First-principles data

Ba$_3$V$_4$O$_{12}$ [Cmm2, orthorhombic] was studied in r2SCANh, where its magnetic moment equals 0.00 μB per formula unit.
Within GGA-PBE, Zr6FeGa2 [P-62m] is found to have a total spin moment of 0.00 μB/formula unit.